C2Lu3Sb (space group P6_3/mmc) by r2SCAN (remark: the magnetic order is undecided) -> magnetic moment 0.4 μB per formula unit
AgAs3PSn5 (space group R3m) by r2SCAN+rVV10 -> net moment per formula unit 0.00 μB
La3GaSe6 (space group Cmc21) by r2SCAN -> net magnetic moment 0.00 μB/formula unit
Fe3Mo (space group I4/mmm) by PBEsol (remark: doubtful; another spin order may be lower) -> magnetic moment per formula unit 0.85 μB
CoFe4Pt3 (space group I4/mmm) by HSE06 (remark: doubtful: the cells may be in different spin or electronic states, so their differences needn't come from the stated change) -> magnetic moment per formula unit 16.65 μB
Mn3Ru3Pt2Ni2 (space group P4mm) by PBEsol (remark: not the ground state) -> net moment 9.90 μB/formula unit
Br6H6O2Th (space group P321) by r2SCAN+rVV10 -> total magnetic moment per formula unit 0.00 Bohr magnetons
KNbN2 (space group Pbca) by HSE06 -> total spin moment per formula unit 0.00 μB
Ba2CrN4Sc (space group Cmcm) by r2SCAN -> total spin moment per formula unit 0.99 μB
CsF5Ti (space group C2/m) by r2SCAN -> net magnetic moment 0.00 μB/formula unit
NdO6RbTi2 (space group P4/mmm) by r2SCAN (remark: 4f moments left out) -> total magnetic moment 0.00 μB per formula unit
Bi2Br2HfO4 (space group I4/mmm) by r2SCANh -> total magnetic moment per formula unit 0.00 Bohr magnetons